First-principles data

With r2SCAN, we obtain for Cu2Pr2O5 (Pbam) a u_rms(O) along a at 298 K of 0.096 Å, a r.m.s. amplitude of vibration of oxygen parallel to the b axis at 298 K of 0.095 Å and a u_rms of O along c at 298 K of 0.083 Å.
Calculations on LiCuO (I4/mmm) with r2SCAN yield a u_rms of Li along c at 298 K of 0.099 Å, a Li RMS displacement ⊥ c at 298 K of 0.115 Å, a u_rms of Cu along c at 298 K of 0.114 Å, a Cu RMS displacement ⊥ c at 298 K of 0.091 Å, a u_rms of O along c at 298 K of 0.094 Å and an O RMS displacement ⊥ c at 298 K of 0.081 Å.
Calculations on ordered Ba0.5Sr0.25Ca0.25Te (P2/m) with r2SCAN+rVV10 yield a u_rms(Ba) along a at 298 K of 0.110 Å, a r.m.s. amplitude of vibration of barium parallel to the b axis at 298 K of 0.108 Å, a u_rms of Ba along c at 298 K of 0.113 Å, a u_rms(Sr) along a at 298 K of 0.112 Å, a r.m.s. amplitude of vibration of strontium parallel to the b axis at 298 K of 0.108 Å and a u_rms of Sr along c at 298 K of 0.108 Å.
Calculations on CuLi6B4O10 (P-1) with r2SCAN yield a u_rms(B) along a at 298 K of 0.100 Å, a r.m.s. amplitude of vibration of boron parallel to the b axis at 298 K of 0.083 Å, a u_rms of B along c at 298 K of 0.075 Å, a u_rms(O) along a at 298 K of 0.126 Å, a r.m.s. amplitude of vibration of oxygen parallel to the b axis at 298 K of 0.093 Å and a u_rms of O along c at 298 K of 0.080 Å.
Calculations on OsCuBa2O6 (I4/mmm) with r2SCAN yield a u_rms of Ba along c at 298 K of 0.093 Å, a Ba RMS displacement ⊥ c at 298 K of 0.085 Å, a u_rms of Cu along c at 298 K of 0.109 Å, a Cu RMS displacement ⊥ c at 298 K of 0.072 Å, a u_rms of Os along c at 298 K of 0.068 Å and an Os RMS displacement ⊥ c at 298 K of 0.066 Å.
With r2SCAN+rVV10, we obtain for Li2Pt(OH)6 (lithium hexahydroxyplatinate) (P-3) a u_rms of Li along c at 298 K of 0.131 Å, a Li RMS displacement ⊥ c at 298 K of 0.118 Å, a u_rms of Pt along c at 298 K of 0.079 Å, a Pt RMS displacement ⊥ c at 298 K of 0.072 Å, a u_rms of O along c at 298 K of 0.101 Å and an O RMS displacement ⊥ c at 298 K of 0.100 Å.
With r2SCAN, we obtain for La6Al2GeS14 (P3) a u_rms of La along c at 298 K of 0.101 Å, a La RMS displacement ⊥ c at 298 K of 0.087 Å, a u_rms of Al along c at 298 K of 0.100 Å, an Al RMS displacement ⊥ c at 298 K of 0.092 Å, a u_rms of Ge along c at 298 K of 0.079 Å and a Ge RMS displacement ⊥ c at 298 K of 0.092 Å.
With r2SCAN, we obtain for Mg2V2O7 (magnesium pyrovanadate) (P-1) a u_rms(O) along a at 298 K of 0.100 Å, a r.m.s. amplitude of vibration of oxygen parallel to the b axis at 298 K of 0.103 Å and a u_rms of O along c at 298 K of 0.100 Å.
Calculations on RbZn2(HPO4)(PO4) (P-1) with r2SCAN yield a u_rms(H) along a at 298 K of 0.185 Å, a r.m.s. amplitude of vibration of hydrogen parallel to the b axis at 298 K of 0.164 Å, a u_rms of H along c at 298 K of 0.152 Å, a u_rms(P) along a at 298 K of 0.108 Å, a r.m.s. amplitude of vibration of phosphorus parallel to the b axis at 298 K of 0.109 Å and a u_rms of P along c at 298 K of 0.106 Å.
Calculations on TaCs3S4 (Pnma) with r2SCAN+rVV10 yield a u_rms(S) along a at 298 K of 0.157 Å, a r.m.s. amplitude of vibration of sulfur parallel to the b axis at 298 K of 0.191 Å and a u_rms of S along c at 298 K of 0.165 Å.
Calculations on MgTlRbF4 (I4mm) with r2SCAN yield a u_rms of Rb along c at 298 K of 0.124 Å, a Rb RMS displacement ⊥ c at 298 K of 0.120 Å, a u_rms of Tl along c at 298 K of 0.128 Å, a Tl RMS displacement ⊥ c at 298 K of 0.135 Å, a u_rms of Mg along c at 298 K of 0.104 Å and a Mg RMS displacement ⊥ c at 298 K of 0.090 Å.
Calculations on Sr2CuGaO3S (P4/nmm) with r2SCAN yield a u_rms of Sr along c at 298 K of 0.075 Å, a Sr RMS displacement ⊥ c at 298 K of 0.078 Å, a u_rms of Cu along c at 298 K of 0.120 Å, a Cu RMS displacement ⊥ c at 298 K of 0.129 Å, a u_rms of Ga along c at 298 K of 0.068 Å and a Ga RMS displacement ⊥ c at 298 K of 0.062 Å.
Calculations on Rb3Mn2Cl7 (I4/mmm) with r2SCAN+U+rVV10 yield a u_rms of Rb along c at 298 K of 0.142 Å, a Rb RMS displacement ⊥ c at 298 K of 0.171 Å, a u_rms of Mn along c at 298 K of 0.120 Å, a Mn RMS displacement ⊥ c at 298 K of 0.107 Å, a u_rms of Cl along c at 298 K of 0.155 Å and a Cl RMS displacement ⊥ c at 298 K of 0.159 Å.
With r2SCAN, we obtain for TbNaP2S6 (P-1) a u_rms(Na) along a at 298 K of 0.186 Å, a r.m.s. amplitude of vibration of sodium parallel to the b axis at 298 K of 0.175 Å, a u_rms of Na along c at 298 K of 0.253 Å, a u_rms(Tb) along a at 298 K of 0.110 Å, a r.m.s. amplitude of vibration of terbium parallel to the b axis at 298 K of 0.105 Å and a u_rms of Tb along c at 298 K of 0.104 Å.
With r2SCAN+rVV10, we obtain for CuDy2RbSe4 (Cmcm) a u_rms(Rb) along a at 298 K of 0.107 Å, a r.m.s. amplitude of vibration of rubidium parallel to the b axis at 298 K of 0.109 Å, a u_rms of Rb along c at 298 K of 0.144 Å, a u_rms(Dy) along a at 298 K of 0.086 Å, a r.m.s. amplitude of vibration of dysprosium parallel to the b axis at 298 K of 0.095 Å and a u_rms of Dy along c at 298 K of 0.093 Å.
Calculations on Ca5VO6 (C2/m) with r2SCAN+U yield a u_rms(Ca) along a at 298 K of 0.068 Å, a r.m.s. amplitude of vibration of calcium parallel to the b axis at 298 K of 0.068 Å, a u_rms of Ca along c at 298 K of 0.069 Å, a u_rms(V) along a at 298 K of 0.067 Å, a r.m.s. amplitude of vibration of vanadium parallel to the b axis at 298 K of 0.068 Å and a u_rms of V along c at 298 K of 0.067 Å.